Calculated properties

When Cd6S2SeTe3 in Cm is calculated with LDA, the cell volume V is 692.6 Å³ and the number of formula units Z is 2.